Simulation summary

compound & space group & system & method & remark & result & experimental value \\
\hline
sulvanite-type TaCu₃S₄ & P-43m & temperature: 300 & Boltzmann equation in PET-MAD, on a structure that the potential relaxed and DFT didn't & - & isotropic average of the lattice thermal conductivity κ_l at 300 K from MLP-based BTE calculations 4.21 W/m·K; lattice thermal conductivity (LTC) along the highest-LTC direction, MLFF-based BTE, 300 K 4.21 W/m·K; min. principal κ_L (300 K, BTE, MLIP) 4.21 W/m·K; ratio of largest to smallest principal lattice thermal conductivity at 300 K from the phonon Boltzmann equation with a machine-learnt potential 1.00; mean phonon thermal conductivity κ_ph at 300 K for isotopically pure material (Boltzmann transport, machine-learned force field) 4.24 W/m·K; average fractional linewidth Γ/ω at T = 300 K from the phonon BTE with an ML potential 2.94 % & - \\
tetragonal Zn₃AuBa & I4mm & - & r2SCAN meta-GGA & - & total DOS at the Fermi energy calculated with SOC 0.51 per eV per atom & - \\
laurionite-type PbOHI & - & sulfur-on-oxygen substitution & r2SCAN with HSE06 band edges & - & ε(+1/+2) − E_v 0.57 eV; E_c − ε(+1/+2) 3.11 eV; ε(0/+1) − E_v 0.60 eV; donor ionization energy (0/+1) 3.09 eV; ε(-2/0) − E_v 3.13 eV; E_c − ε(-2/0) 0.55 eV & - \\
interface between MgB₂ and diamond(110) & - & - & r2SCAN with HSE06 band edges & this method failed its lab check & electron barrier height 4.37 eV; hole barrier height 0.93 eV & - \\
Ti2GaN & P63/mmc & - & r2SCAN meta-GGA & - & root-mean-square band velocity at E_F 4.21 10⁵ m/s; unscreened plasma frequency along a 3.84 eV; ħω_p,b 3.84 eV; ω_p,c 3.77 eV; plasma frequency anisotropy ω_p,max/ω_p,min 1.02 & - \\
V2P5O16 & P2/c & - & HSE06 hybrid DFT & - & calculated band gap E_g 0.00 eV & - \\
orthorhombic PuAuKS₃ & Cmcm & - & r2SCAN+rVV10 & - & K-site V_zz -0.83 ×10²¹ V/m²; K quadrupolar asymmetry parameter η_Q 0.39; abs(C_Q) for K 1.21 MHz; highest-frequency K NQR line 0.619 MHz & - \\
orthorhombic Ti₂Ge₃Si & Pmma & - & r2SCAN meta-GGA & - & root-mean-square displacement of silicon atoms along a at 298 K 0.070 angstrom; u_rms(Si) along b at 298 K 0.070 angstrom; rms displacement of Si along c at 298 K 0.075 angstrom & - \\
monoclinic MgCa₃Br₆Cl₂ & C2/m & - & r2SCAN+rVV10 & - & energy above the hull (EAH) 27 meV per atom; E_coh 3.92 eV atom⁻¹; crystal density 3.28 g/cm^3 & - \\
orthorhombic InCoMn₂ & Imm2 & - & DFT (PBEsol) & - & ħω_p for each spin channel 1.2 eV; N(E_F) per spin 0.24 per eV per atom; EPC constant λ (each spin) 0.26; spin-resolved λ_tr (either spin channel) 0.26 & - \\
Zn₂SiO₄ phase II & - & 600 K & r2SCAN meta-GGA & - & ω at 50% κ_ph accumulation 61 cm⁻¹; ω at 90% κ_ph accumulation 152 cm⁻¹ & - \\
monoclinic CrZn₂SbO₆ & P2₁/m & - & r2SCAN+U & - & second-order elastic constant C46 -1.7 GPa & - \\
trigonal K₂FrF₃ & P-3m1 & uniaxial strain ∥ [0001]: -1.2% & r2SCAN meta-GGA & - & atomic volume 21.9 A^3/atom & - \\
orthorhombic Ga₂CoSc₅ & Pbam & - & r2SCAN meta-GGA & - & worst-axis resistivity scaling figure of merit ρ_0 × λ 61.5 ×10⁻¹⁶ Ω m² & - \\
monoclinic Mn(SO₄)(OH)·2H₂O & P2₁/c & - & r2SCAN+U+rVV10 & - & shear elastic modulus 28.1 GPa; elastic modulus (E) 71.0 GPa; lateral contraction ratio ν 0.26; crystal density 2.68 g/cm^3; modulus of hydrostatic compression 47.2 GPa; A^U 0.65 & - \\
orthorhombic CdCa₂As₂ & Cmc2₁ & - & r2SCAN + SOC & - & intrinsic σ/τ along the a axis at 900 K 0.0019 ×10¹⁸ per Ω m s; undoped conductivity σ along lattice vector b divided by scattering time τ at 900 K 0.00084 ×10¹⁸ per Ω m s; ratio of c-axis electrical conductivity to relaxation time at 900 K without doping 0.00080 ×10¹⁸ per Ω m s & - \\
orthorhombic FeS & Cmme & - & r2SCAN+rVV10 & - & average second-order on-site IFC of Fe atoms 162 N/m; average second-order on-site IFC of S atoms 148 N/m & - \\
orthorhombic Al₂AuBa & Cmcm & - & r2SCAN meta-GGA & - & Ba-site V_zz 14.4 ×10²¹ V/m²; Ba quadrupolar asymmetry parameter η_Q 0.71; abs(C_Q) for Ba 82.2 MHz; highest-frequency Ba NQR line 44.5 MHz; Al-site V_zz 1.93 ×10²¹ V/m²; Al quadrupolar asymmetry parameter η_Q 0.07 & - \\
monoclinic Al₂CaO₄ & P2₁/m & - & r2SCAN meta-GGA & - & crystal density 3.48 g/cm^3; energy relative to the most stable decomposition products 13 meV per atom; E_coh 6.26 eV atom⁻¹ & Al2CaO4 (monoclinic, P21/c): density = 2.98 g/cm³ (298 K) \\
monoclinic RuCa₂O₄ & P2₁/c & neutral missing ruthenium atom, in the ruthenium-rich limit & r2SCAN meta-GGA & - & formation enthalpy 1.87 eV & - \\
Sb4Se3 & R-3m & - & optB86b-vdW & - & formation energy -0.18 eV atom⁻¹ & - \\
trigonal VPbRbCl₆ & P312 & - & r2SCAN+U+rVV10 & - & atomic volume 31.4 A^3/atom & - \\
tetragonal K₄IO₅ & I4 & - & r2SCAN meta-GGA & - & effective mass of conduction electrons within the a–b plane 5.8 m_e; electron mass parallel to the c-axis 2.6 m_e & - \\
trigonal IrScBaO₆ & P312 & - & HSE06 hybrid DFT & - & calculated band gap E_g 1.26 eV & - \\